{"formula": "ScTa₅", "sg": "Cmmm, orthorhombic", "xc": "PET-MAD-S 1.6 (machine-learned potential)", "unit cell volume (Z = 2) [Å³]": 224.2}
{"formula": "Au₅GaSb", "sg": "P4/mmm, tetragonal", "xc": "PBEsol", "cell volume [Å³]": 130.7, "number of atoms in the cell": 7}
{"formula": "Ti5NbC3N3", "sg": "P3m1", "xc": "r²SCAN+SOC", "volume of the unit cell [Å³]": 120.1, "number of atoms in the cell": 12}
{"formula": "stannite-type copper zinc silicon sulfide", "xc": "r2SCAN", "conventional cell volume [Å³]": 286.1, "number of formula units Z": 2, "volume per atom [Å³]": 17.88}
{"formula": "Mg3Ga", "sg": "R-3m", "xc": "PET-OMAD-S (machine-learned potential)", "unit cell volume (hexagonal axes, Z = 12) [Å³]": 958.5, "volume per atom [Å³]": 19.97}
{"formula": "Cu₂CdGeTe₄", "sg": "C2, monoclinic", "xc": "PBEsol", "unit cell volume (16 atoms) [Å³]": 450.9}
{"formula": "ZrCo₂P₂", "sg": "I4/mmm, tetragonal", "xc": "PBEsol", "cell volume (10 atoms) [Å³]": 124.2}
{"formula": "rutile-type ZrO2", "sg": "P42/mnm", "xc": "PBEsol", "unit-cell volume (Z = 2) [Å³]": 76.30, "volume per atom [Å³]": 12.72}
{"formula": "CaMgSe₂", "sg": "Amm2, orthorhombic", "xc": "PET-MAD-S 1.6 (machine-learned potential)", "unit cell volume [Å³]": 676.6, "number of atoms in the cell": 24}
{"formula": "ordered In₀.₅Ga₀.₅N", "sg": "Cm, monoclinic", "xc": "PBE", "unit cell volume (24 atoms) [Å³]": 331.3}
{"formula": "BaSr₃Au₄Pb₄", "sg": "C2/m, monoclinic", "xc": "vdW-DF2", "unit-cell volume [Å³]": 804.7, "number of formula units Z": 2, "volume per atom [Å³]": 33.53}
{"formula": "Sm₃Si₂B₁₂", "sg": "Cmmm, orthorhombic", "xc": "r2SCAN", "unit cell volume (34 atoms) [Å³]": 394.1}